{"formula": "amorphous Sn34In31Al27Ga8 oxide", "xc": "r2SCAN", "remark": "a learned potential made the glass", "static k value": 12.684}
{"formula": "LiRhSe2", "sg": "P-3m1, no. 164", "xc": "PBEsol", "elastic tensor component C13 [GPa]": 36.92, "elastic tensor component C33 [GPa]": 60.71, "elastic tensor component C44 [GPa]": 31.82, "Poisson's ratio (Voigt–Reuss–Hill average)": 0.258, "longitudinal sound velocity v_l (polycrystalline) [km s⁻¹]": 4.132, "transverse sound velocity v_t of the polycrystalline aggregate [km s⁻¹]": 2.361}